[DFT-r2SCAN] Nb2FeNiSn2 in No. 122: effective mass of conduction electrons within the a–b plane = 0.77 m0, electron effective mass me* along the c direction = 1.3 m0
[r²SCAN+U+rVV10] Na2VBr4 in No. 65: electron effective mass me* along the c direction = 1.2 m0, electron effective mass along [010] = 1.9 m0, effective electron mass in the a direction = 2.0 m0
[r²SCAN+rVV10] C12H14O2S in No. 4: electron effective mass along [010] = 1.1 m0, effective electron mass in the a direction = 6.0 m0
[r²SCAN+rVV10] Ba2CaP2 in No. 14: electron effective mass along a direction 14° from [10−1] = 0.58 m0, electron effective mass at 23° from the normal to the ab plane = 2.4 m0, electron effective mass along [010] = 2.8 m0
[DFT-r2SCAN] K2ThF6 in No. 71: effective electron mass in the a direction = 2.5 m0
[r²SCAN+rVV10] Tl2UGeTe4 in P2/m: electron effective mass along [010] = 3.1 m0, electron effective mass at 20° from the c axis = 4.2 m0, electron effective mass at 20° from the normal to the bc plane = 33 m0
[DFT-r2SCAN] Ba2CaB2S6 in No. 12: electron effective mass along [010] = 0.73 m0, electron effective mass at 10° from the normal to the ab plane = 0.75 m0, effective electron mass at 10° to the a direction = 3.7 m0
[r²SCAN+rVV10] Rb2Ac2HfS6 in C2/m: electron effective mass along [010] = 0.52 m0, electron effective mass along a direction 5° from [101] = 0.73 m0, [10−1]-direction electron mass = 2.0 m0
[DFT-r2SCAN] β-gallium sesquiselenide: electron effective mass at 13° from the normal to the ab plane = 0.17 m0, effective electron mass at 13° to the a direction = 0.21 m0, electron effective mass along [010] = 0.23 m0
[r²SCAN+rVV10] SrThBr6 in No. 12: [101]-direction electron mass = 25 m0, electron effective mass along [010] = 40 m0
[r²SCAN+rVV10] SeOCl2 in No. 14: electron effective mass me* along the c direction = 1.1 m0, electron effective mass along [010] = 1.4 m0, electron effective mass perpendicular to the bc plane = 3.4 m0
[DFT-r2SCAN] ZnGa2S4 (zinc gallium sulfide) in No. 111: effective mass of conduction electrons within the a–b plane = 0.24 m0, electron effective mass me* along the c direction = 0.27 m0
[DFT-r2SCAN] Na2Ti3O7-type lithium trititanate: electron effective mass along [010] = 0.98 m0, electron effective mass me* along the c direction = 7.5 m0
[DFT-r2SCAN] ordered MgSn0.5Si0.5P2 in No. 82: effective mass of conduction electrons within the a–b plane = 0.65 m0, electron effective mass me* along the c direction = 0.49 m0
[r²SCAN+rVV10] SrZnSbI in R-3m: effective mass of conduction electrons within the a–b plane = 0.064 m0
[r²SCAN+U] clinopyroxene SrCoGe2O6: electron effective mass me* along the c direction = 0.37 m0, electron effective mass perpendicular to the bc plane = 0.40 m0, electron effective mass along [010] = 0.43 m0
[DFT-r2SCAN] orthorhombic lithium indium disulfide: electron effective mass me* along the c direction = 0.32 m0, electron effective mass along [010] = 0.35 m0, effective electron mass in the a direction = 0.41 m0
[DFT-r2SCAN] Eu2SiS4 (europium(II) thiosilicate) in No. 11: electron effective mass at 2° from the c axis = 0.44 m0, electron effective mass along [010] = 0.67 m0, electron effective mass at 2° from the normal to the bc plane = 1.0 m0
[DFT-r2SCAN] ordered SrZr0.5Ti0.5O3 in No. 99: effective mass of conduction electrons within the a–b plane = 0.52 m0
[r²SCAN+rVV10] VS3 in No. 11: effective electron mass in the a direction = 0.60 m0, electron effective mass along [010] = 0.98 m0, conduction-band effective mass normal to the (001) plane = 19 m0
[r²SCAN+rVV10] C7H7NO5 in No. 14: effective electron mass in the a direction = 2.2 m0, electron effective mass along [010] = 2.7 m0
[DFT-r2SCAN] LiAg(NO3)2 in No. 15: electron effective mass at 19° from the normal to the bc plane = 1.2 m0, electron effective mass along [010] = 1.8 m0, electron effective mass at 19° from the c axis = 6.3 m0
[r²SCAN+rVV10] Ba3S4Br2 in No. 15: electron effective mass along a direction 22° from [101] = 0.52 m0, electron effective mass along [010] = 1.3 m0, electron effective mass along a direction 10° from [10−1] = 12 m0
[r²SCAN+rVV10] LiCuSn2Cl6 in R3: effective mass of conduction electrons within the a–b plane = 1.0 m0, electron effective mass me* along the c direction = 0.48 m0